First-principles data

| compound | symmetry | system | functional | remark | result |
|---|---|---|---|---|---|
| Ga3O3(PO4) | R3m | self-trapped hole | DFT-r2SCAN | - | polaron self-trapping energy 0.89 eV; E$_t$ − E$_v$ 2.32 eV; lattice deformation energy 1.43 eV; hopping barrier 0.47 eV |
| ordered Mg$_{0.25}$Hg$_{0.25}$Cd$_{0.5}$S | I-42m | small electron polaron | r2SCAN+rVV10 | no self-trapped carrier was found | polaron self-trapping energy 0.00 eV |